First-principles data

formula	space group	functional	remark	result
potassium manganate(V) (K₃MnO₄)	I4̄2m, no. 121	SevenNet-0+D3(BJ) (machine-learned potential)	-	unit cell volume (16 atoms) 290.0 Å³
B2 TaMo	-	PET-OMAD-S (machine-learned potential)	-	unit cell volume (2 atoms) 32.61 Å³
Mn3IrC	Pm-3m	r2SCAN meta-GGA	-	unit cell volume 60.00 Å³; number of formula units Z 1; volume per atom 12.00 Å³
Cr1 Pt1 Ti2	Ama2, no. 40	r2SCAN+rVV10	not the ground state; doubtful	unit cell volume (Z = 4) 239.8 Å³; volume per atom 14.99 Å³
Cs4SnO4	C2/m	r2SCAN meta-GGA	-	unit cell volume (18 atoms) 468.5 Å³
LaTaP2Cl2	R-3m	PET-MAD-S 1.6 (machine-learned potential)	-	unit cell volume (hexagonal axes, Z = 3) 421.1 Å³; volume per atom 23.40 Å³
Ag3 K2 Na1 Sb2	R3̄m, no. 166	PET-OMat-S+D3(BJ) (machine-learned potential)	-	unit cell volume (hexagonal axes, Z = 3) 682.3 Å³
Al2 Co1	Fm3̄m, no. 225	vdW-DF3-opt1	-	unit cell volume (Z = 4) 176.3 Å³; volume per atom 14.69 Å³